Simulation summary

The (20-1) surface of Cr3Te4 [C2/m] was studied in DFT (r2SCAN), where its surface energy equals 0.27 J/m2.

Within r2SCAN+rVV10, amorphous Zn–In–Ga–O (21.7 at.% Zn, 15.5 at.% In, 7.1 at.% Ga and 55.7 at.% O) (remark: a learned potential made the glass) is found to have a density of 6.10 g/cm³.

CrMn3As4 [P2/m] was studied in DFT (r2SCAN), where its elastic constant (C44) equals 35.8 GPa, its elastic constant (C55) equals 60.8 GPa, its elastic constant (C66) equals 61.4 GPa, its elastic constant (C15) equals 0.5 GPa, its elastic constant (C25) equals 3.0 GPa and its elastic constant (C35) equals -3.4 GPa.

Within DFT (r2SCAN), a Ge-for-In substitution (site 2 of 2) in ordered In0.6Al0.4As [I-4m2] (1 out of 9) is found to have a substitution energy of 1.52 eV.

Within hybrid DFT (HSE06), a N-for-O substitution adjacent to a N-for-O substitution in romarchite (SnO) is found to have a binding energy (positive if they attract) (N_O(-1) + N_O(-1) → N_O–N_O(-2)) of -0.30 eV.

F-43m ZnTe(110) on P4/nmm Ba2OTe(001) was studied in r2SCAN+rVV10 with HSE06 band edges, where its valence offset (film less substrate) equals -0.03 eV and its conduction offset (film less substrate) equals -0.41 eV.

Mg on Cu's site in Cu2HgSiSe3S [Cm] (in the growth that favours it most) was studied in r2SCAN with HSE06 band edges, where its formation energy with Fermi level at valence band top (charge +1) equals 0.00 eV and its formation energy with Fermi level at valence band top (charge 0) equals 1.07 eV.

Within r2SCAN+rVV10, amorphous Si–Al–O–N (37.4 at.% Si, 3.7 at.% Al, 15.9 at.% O and 43 at.% N) (remark: a learned potential made the glass) is found to have a harmonic heat capacity (100 K) of 0.176 J/(g K), a harmonic heat capacity (150 K) of 0.328 J/(g K), a harmonic heat capacity (200 K) of 0.470 J/(g K), a harmonic heat capacity (250 K) of 0.594 J/(g K), a harmonic heat capacity (300 K) of 0.699 J/(g K) and a harmonic heat capacity (400 K) of 0.857 J/(g K).